Calculated properties

SnCdAsP (I2<sub>1</sub>2<sub>1</sub>2<sub>1</sub>), conduction electrons | HSE06 with spin–orbit coupling | thermopower S with 1e+18 carriers/cm³ at 600 K -235 μV K⁻¹ | thermopower S with 1e+19 carriers/cm³ at 600 K -91 μV K⁻¹
ScY<sub>3</sub>La<sub>3</sub>Se<sub>8</sub> (R-3m) | r2SCAN+rVV10 | perceptual lightness L* 44 | CIELAB red-green coordinate a* 1 | CIELAB yellow-blue coordinate b* 8 | CIELAB chroma C* 8
Li2VO2(PO4) (Pna21) | DFT-r2SCAN | Raman shift of the strongest line 977 1/cm | integrated intensity of the strongest Raman line as a percentage of the total 19 | scattering efficiency of the strongest Raman line 150 ×10⁻⁹ per cm per sr | total Raman scattering efficiency 800 ×10⁻⁹ per cm per sr | average high-frequency dielectric constant ε<sub>∞</sub> 3.26
chalcopyrite SnZnN<sub>2</sub>, holes | r2SCAN with spin–orbit coupling (remark: The undoped crystal's own electrons and holes change the coefficient by 10 μV/K or more up to 10¹⁹ per cm³ at 600 K and up to 10²⁰ at 900 K, and the second set's often at heavier doping and lower temperature too. Those values, of which some even have their sign reversed, hang on the gap, and on giving electrons and holes the same relaxation time. r2SCAN usually makes a gap too narrow. HSE06 gives these bands a gap of 1.18 eV) | thermopower S with 1e+18 carriers/cm³ at 600 K -3 μV K⁻¹ | thermopower S with 1e+19 carriers/cm³ at 600 K 495 μV K⁻¹ | thermopower S with 1e+20 carriers/cm³ at 600 K 327 μV K⁻¹ | thermopower S with 1e+21 carriers/cm³ at 600 K 146 μV K⁻¹
VTl<sub>2</sub>I<sub>4</sub>Br<sub>2</sub> (C2/m) | r2SCAN+U+rVV10 | principal component of the electric field gradient at the iodine site 29.9 ×10²¹ V/m² | EFG asymmetry (I) 0.14 | I quadrupolar coupling magnitude 498 MHz | highest nuclear quadrupole resonance frequency of iodine 149 MHz | principal component of the electric field gradient at the bromine site 16.5 ×10²¹ V/m² | EFG asymmetry (Br) 0.03
PtTiS<sub>2</sub>Se<sub>2</sub> (C2/m), same cell size and shape as SnPtS<sub>2</sub>Se<sub>2</sub> | DFT (LDA) | DOS within ~0.2 eV of E<sub>F</sub> 0.424 states/eV per atom
Y2In5Ge (Pmmm) | DFT-r2SCAN | density of states at the Fermi energy 0.37 per eV per atom
Hf3BSe3 (P21/m), neutral Se vacancy (5-fold site), 28-atom cell | DFT-r2SCAN | mean radial shift ⟨Δr⟩ of the defect's first neighbours (negative if inward) 0.030 Å | maximum host-atom displacement Δr<sub>max</sub> 0.062 Å
Al<sub>3</sub>GaSc<sub>3</sub>N<sub>7</sub> (R3m), +2% uniaxial deformation along [1-100] | DFT-PBEsol | cell volume per atom 9.8 Å3/atom
Zn<sub>2</sub>Ba<sub>3</sub>O<sub>5</sub> (Immm) | DFT-HSE06 | computed band gap 1.51 eV
Sn<sub>2</sub>CoFe(1 0 1) (P2/m), top layer half a layer of Sn, then half a layer of Fe, half a layer of Sn and 2 Sn | DFT-r2SCAN | m<sub>loc</sub> of the uppermost Fe sites 2.80 μB | m<sub>loc</sub> of the uppermost Co sites 1.38 μB
ZnSrPoO<sub>5</sub> (C2/c) | DFT-r2SCAN | principal component of the electric field gradient at the strontium site 12.9 ×10²¹ V/m² | EFG asymmetry (Sr) 0.06 | Sr quadrupolar coupling magnitude 95.1 MHz | highest nuclear quadrupole resonance frequency of strontium 15.8 MHz | principal component of the electric field gradient at the zinc site 2.87 ×10²¹ V/m² | EFG asymmetry (Zn) 0.19
PdAg<sub>2</sub>Br<sub>5</sub> (Cmcm) | r2SCAN+rVV10 | E<sub>f</sub> -0.37 eV per atom
Ba<sub>2</sub>CuP<sub>2</sub>O<sub>8</sub> (C2/m) | r2SCAN+U | E<sub>f</sub> -2.77 eV per atom
AuPdYbSi<sub>2</sub> (I-4m2) | DFT-r2SCAN | resistivity–mean free path product along the worst axis 13.4 ×10⁻¹⁶ Ω m²
Ga<sub>2</sub>Ca (P6<sub>3</sub>/mmc), holes | r2SCAN with spin–orbit coupling (remark: The undoped crystal's own electrons and holes change the coefficient by 10 μV/K or more up to 10²⁰ per cm³ at 300 K, up to 10²⁰ at 600 K and up to 10²¹ at 900 K, and the second set's often at heavier doping and lower temperature too. Those values, of which some even have their sign reversed, hang on the overlap, and on giving electrons and holes the same relaxation time. r2SCAN can close a real gap. HSE06 gives these bands no gap) | thermopower S with 1e+18 carriers/cm³ at 300 K -12 μV K⁻¹ | thermopower S with 1e+19 carriers/cm³ at 300 K -12 μV K⁻¹ | thermopower S with 1e+20 carriers/cm³ at 300 K -10 μV K⁻¹ | thermopower S with 1e+21 carriers/cm³ at 300 K 14 μV K⁻¹